At the r2SCAN meta-GGA level, Ga₅Ca₃ [Cmcm] (remark: metallic, and in good metals electrons carry most of the heat) shows an electronic thermal conductivity by Wiedemann Franz at 300 K of 22 W/(m K), a bulk over shear modulus of 1.33, a longitudinal sound speed of 4.91 km/s, a transverse sound speed of 3.01 km/s, a mean sound speed of 3.32 km/s, a Debye temperature of 352 K and a minimum lattice thermal conductivity of 0.77 W/(m K).
At the r2SCAN meta-GGA level, kagome Sn₂Fe₃ [R3̄m] (300 K) (remark: metallic, and in good metals electrons carry most of the heat; the lattice part leaves out scattering by electrons, so may be too high) shows an electronic thermal conductivity by Wiedemann Franz at 300 K (PBEsol) of 14 W/(m K), a lattice thermal conductivity of 1.7 W/(m K), an isotopically pure lattice thermal conductivity of 1.7 W/(m K), a lattice thermal conductivity in 100 nm grains of 1.5 W/(m K), a lattice thermal diffusivity of 0.71 mm²/s, an isochoric heat capacity of 2.39 MJ/(m³ K) and a heat capacity weighted anharmonic linewidth percent of frequency of 3.1.